Computed values

rhombohedral Ni₂Zn₃ (space group R3̄m, No. 166) | DFT-r2SCAN | Ni 3d orbital occupancy per atom 9.1 | centre of gravity of the occupied Ni 3d states with respect to the Fermi energy -1.65 eV | Zn 3d orbital occupancy per atom 10 | centre of gravity of the occupied Zn 3d states with respect to the Fermi energy -7.50 eV
hexagonal MnPdP (space group P6̄2m, No. 189) | optB88-vdW (remark: not the ground state) | total magnetic moment per atom 1.19 μB/atom